First-principles data

Ca vacancy in Ca5Bi3F [I4/mcm] (site 16l at 0.15 0.65 0.14, in the growth that favours it most) was studied in r²SCAN+rVV10 with HSE06 band edges (remark: further charges may be stable), where its defect formation energy E^f for a mid-gap Fermi level equals 0.60 eV. LaBiF6 [Amm2] was studied in r2SCAN meta-GGA, where its r2SCAN electronic dielectric constant equals 3.04. A $\mathrm{V_{O}}^{×}$ center in Bi$_{2}$O(SO$_{4}$)$_{2}$ [P$\bar{1}$] (Wyckoff 2i, x = 0.11, y = 0.89, z = 0.07, oxygen-rich growth) was studied in r2SCAN meta-GGA, where its formation energy without structural relaxation equals 2.91 eV and its change in total magnetization equals 0.0 μB. Al$_{2}$CS [P$\bar{4}$m2] was studied in r2SCAN meta-GGA, where its V/N equals 15.2 Å^3/atom.